Compound, Space group, Case, Theory, Remark, Result
SrAg2MnV2O8, C2/c, "(001) surface, ending in half a plane of SrO2 over V, O, AgO, O, Mn, O, AgO, O, V, SrO2 and V", r²SCAN+U, -, energy separation of unfilled surface states below the conduction-band bottom 0.19 eV; direction-averaged surface stress (tensile positive) 1.6 N/m
CaHfV2O8(100) surface, "I-4m2, no. 119", t_film = 3.5 Å, r2SCAN, -, CBM depth below vacuum 4.36 eV
Rb3Tm3ThTe8, "R-3m, no. 166", -, HSE06, 4f levels left out, calculated electronic band gap 1.91 eV
SrMgAu2Al2, "P-3m1, no. 164", -, r2SCAN, -, "abs. cross section per particle volume (small sphere in water, 400–700 nm) 18 μm²/μm³; abs. cross section per particle volume (small sphere in water, 700–1350 nm) 3.4 μm²/μm³"
MnPdAl2, "P4/mmm, no. 123", -, r2SCAN, -, NN Mn–Al separation 2.64 Å; NN Pd–Al separation 2.64 Å
AsPSe4, "C2/c, no. 15", -, r²SCAN+rVV10 shifted to the HSE06 gap, -, calculated absorption onset relative to the band gap 0.37 eV; direct absorption onset at α = 10 μm⁻¹ 1.92 eV; direct absorption coefficient at 589 nm 17 per μm; photovoltaic efficiency limit of a 0.5 μm film from direct optical transitions 20.4 %
Au2TeS, Cm, -, HSE06 + spin-orbit coupling, -, intrinsic conductivity per relaxation time σ/τ at 300 K along the least conductive axis 1.0 ×10¹⁸ per Ω m s; intrinsic conductivity per relaxation time σ/τ at 600 K along the least conductive axis 2.2 ×10¹⁸ per Ω m s; intrinsic conductivity per relaxation time σ/τ at 900 K along the least conductive axis 3.8 ×10¹⁸ per Ω m s
Ba3Ru2IrO9, "R-3m, no. 166", -, r2SCAN, has imaginary modes; without LO-TO splitting, maximum zone-center phonon frequency (no LO-TO splitting) 630 cm⁻¹
PdAuGa2, C2/m, -, r2SCAN, -, Re(ε) at 633 nm -9.8; imaginary part of the relative permittivity at 633 nm 10
InAlSe2, "I4/mcm, no. 140", CB electrons, r²SCAN + spin-orbit coupling, "The undoped crystal's own electrons and holes change the coefficient by 10 μV/K or more up to 10²⁰ per cm³ at 300 K, up to 10²⁰ at 600 K and up to 10²⁰ at 900 K, and the second set's often at heavier doping and lower temperature too. Those values, of which some even have their sign reversed, hang on the overlap, and on giving electrons and holes the same relaxation time. r2SCAN can close a real gap. HSE06 gives these bands no gap", Seebeck coefficient at 900 K and a carrier concentration of 1e+18 cm⁻³ 1 μV/K; Seebeck coefficient at 900 K and a carrier concentration of 1e+19 cm⁻³ 0 μV/K; Seebeck coefficient at 900 K and a carrier concentration of 1e+20 cm⁻³ -11 μV/K; Seebeck coefficient at 900 K and a carrier concentration of 1e+21 cm⁻³ -20 μV/K
SrPbHf2O6, Imm2, -2% uniaxial strain along [001], PBEsol, -, frequency of the lowest Γ-point optical mode (negative values denote imaginary frequencies) 36.03 cm⁻¹; ε∞ (isotropic average) 5.421; static refractive index n(0) averaged over directions 2.328
"ThGe (100) (Fm-3m) with a Sn (100) (I41/amd) overlayer, fit 2", -, -, r²SCAN+rVV10, -, work of separation 1.40 J m⁻²; closest atomic contact across the interface 2.82 Å; ΔΦ (Sn relative to ThGe) 0.314 eV
Y6GeTe3Se2(010) surface, "C2/m, no. 12", t_film = 12.4 Å, PBEsol, -, D(E) averaged from about 0.2 eV below to about 0.2 eV above EF 0.551 states/eV per atom
delafossite copper scandium oxide, "R-3m, no. 166", Cl_O center, r²SCAN with HSE06 band edges, further charges may be stable, charge-state transition level (+/−) referenced to the VBM 2.79 eV; charge-state transition level (+/−) under the CBM 0.81 eV
strontium telluride (SrTe), "P63/mmc, no. 194", "(10-10) surface plane, t_film = 4.0 Å", PBEsol, -, valence band maximum below the vacuum level 4.58 eV
La4Al4SeS, "C2/m, no. 12", -, r2SCAN, -, calculated density 4.874 g/cm^3; mean nearest-neighbour (NN) spacing 2.843 Å; cell length a 16.15 Å; unit cell dimension b 4.372 Å; unit-cell edge length c 7.569 Å; lattice angle β of the conventional cell 98.96 °
CaLa3Y2Te6, C2/m, -, r²SCAN+rVV10, -, average partial charge on calcium by Bader partitioning 1.41 e; average partial charge on lanthanum by Bader partitioning 1.47 e; average partial charge on yttrium by Bader partitioning 1.68 e; average partial charge on tellurium by Bader partitioning -1.53 e
Ge2S3F2, "C2221, no. 20", -, r²SCAN+rVV10, -, volume 19.1 Å³ per atom
langasite-type CTAS, -, -, GW (G0W0@r²SCAN), -, "calculated smallest direct gap 7.64 eV; QP weight at the VBM 0.79; quasiparticle renormalization factor Z at the CBM 0.82; calculated energy gap including spin-orbit interaction 7.56 eV; calculated direct gap Eg,dir with spin-orbit coupling included 7.56 eV"
KI (100) (Fm-3m) deposited on BiVO4 (010) (C2/c), -, -, r²SCAN+rVV10 with HSE06 band edges, -, VBM of KI relative to BiVO4 0.904 eV; CBM of KI relative to BiVO4 2.48 eV
Co4NiPt4, "I4/mmm, no. 139", -, r2SCAN, -, spontaneous magnetization 1.02 T; degree of spin polarisation at the Fermi energy -50 %
BeSnAsP, "I212121, no. 24", -, r2SCAN, -, phonon cutoff frequency 559 cm⁻¹; frequency of the uppermost LO branch as q → 0 559 cm⁻¹; phonon band centre 270 cm⁻¹; Debye temperature from the mean phonon frequency 518 K; width of the largest phonon bandgap 114 cm⁻¹; ZPE 50.2 meV per atom
HfZr2InN, "P4/mmm, no. 123", -, r2SCAN, -, average partial charge on hafnium by Bader partitioning 1.06 e; average partial charge on zirconium by Bader partitioning 1.19 e; average partial charge on indium by Bader partitioning -1.37 e; average partial charge on nitrogen by Bader partitioning -2.06 e
C6H4CuN6O2, P21/m, -, r²SCAN+rVV10 shifted to the HSE06 gap, -, long-wavelength refractive index 1.69; high-frequency dielectric constant ε∞ 2.87; refractive index n (λ = 589 nm) 1.72; birefringence Δn at long wavelengths 0.131; double refraction for 589 nm light 0.136; Abbe number (νd) 31